- Tl2AlF5 in Cmcm, No. 63: r2SCAN meta-GGA volume of the conventional unit cell 583.4 Å³, number of atoms in the cell 32
- Cr2Fe4AlGa in P-4m2, No. 115: MACE-MPA-0 (machine-learned potential) volume of the conventional unit cell (8 atoms) 99.61 Å³
- orthorhombic CuGeO3 in Pmma: r2SCAN+U volume of the conventional unit cell 120.7 Å³, number of formula units Z 2
- SrSnS2 in Cm: r2SCAN meta-GGA volume of the conventional unit cell 214.8 Å³, number of atoms in the cell 8
- CaMg4Nd in F-43m, No. 216: MACE-MPA-0 (machine-learned potential) (remark: not the ground state) volume of the conventional unit cell (24 atoms) 670.8 Å³
- Ba3Nb2O8 in Cm, No. 8: r2SCAN+rVV10 volume of the conventional unit cell 444.9 Å³, number of atoms in the cell 26
- Sc2Ag in I4/mmm, No. 139: r2SCAN meta-GGA volume of the conventional unit cell (6 atoms) 131.8 Å³
- BeCu2SnTe4 in I-4, No. 82: r2SCAN meta-GGA volume of the conventional unit cell (Z = 2) 433.3 Å³
- Ca2Cu3 in Cmce, No. 64: r2SCAN meta-GGA volume of the conventional unit cell 395.8 Å³, number of formula units Z 4
- Cs2HfSe3 in Cmcm, No. 63: r2SCAN+rVV10 volume of the conventional unit cell 873.8 Å³, number of atoms in the cell 24
- ScHfCo2 in P4/mmm, No. 123: GGA-PBEsol volume of the conventional unit cell (4 atoms) 60.05 Å³
- YPt5 in P6/mmm: PET-OMat-S (machine-learned potential) volume of the conventional unit cell 110.3 Å³, number of atoms in the cell 6
- Al3Sb2As in Cm, No. 8: r2SCAN meta-GGA volume of the conventional unit cell (24 atoms) 652.3 Å³
- Ti2CoRuSi2 in R3m, No. 160: r2SCAN meta-GGA volume of the conventional unit cell (hexagonal axes, Z = 3) 278.2 Å³
- Rb6Br5F in C2/m, No. 12: r2SCAN+rVV10 volume of the conventional unit cell (Z = 2) 879.4 Å³, volume per atom 36.64 Å³
- SnSi7 in P-4m2: GGA-PBEsol volume of the conventional unit cell (8 atoms) 172.9 Å³, volume per atom 21.61 Å³